Calculations on ZnWO4 in P1 with PBEsol yield a unit cell volume (24 atoms) of 277.1 Å³.
With r²SCAN+D4, we obtain for ordered CdS0.8Se0.2 in R-3m, #166 a volume of the conventional unit cell (hexagonal axes, 30 atoms) of 616.2 Å³.
Calculations on Mn2CoFe3 in Cmmm, #65 with SevenNet-l3i5 (machine-learned potential) yield a cell volume V of 128.5 Å³ and a number of formula units Z of 2.
With rVV10, we obtain for AlBN2 in P-6m2, #187 a unit cell volume (Z = 1) of 47.42 Å³ and a volume per atom of 11.85 Å³.
With HSE06, we obtain for rhombohedral BiFeO3 in R3c a unit cell volume (hexagonal axes) of 376.8 Å³ and a number of atoms in the cell of 30.
With r2SCAN, we obtain for Sr3Mn2O8 in R-3m, #166 a conventional cell volume (hexagonal axes, Z = 3) of 534.3 Å³.
Calculations on Ca4ZnO5 in I4/m, #87 with rigid-ion Morse (force field) yield a cell volume V (Z = 2) of 255.7 Å³.
With MACE-MPA-0 (machine-learned potential), we obtain for ordered WGe0.5Si1.5 in C2, #5 a unit cell volume of 165.7 Å³ and a number of atoms in the cell of 12.
With AM05, we obtain for rhombohedral perovskite praseodymium orthoaluminate a volume of the conventional unit cell (hexagonal axes, Z = 6) of 320.1 Å³.
Calculations on V3O6(AsO4) in P-4m2, #115 with r²SCAN+rVV10 yield a unit cell volume (Z = 1) of 172.3 Å³.
Calculations on L10 AuCu in P4/mmm with r2SCAN yield a unit cell volume of 29.11 Å³ and a number of formula units Z of 1.
With MACE-MPA-0 (machine-learned potential), we obtain for Mg2ZnSSe2 in I-4m2, #119 a cell volume of 297.0 Å³ and a number of formula units Z of 2.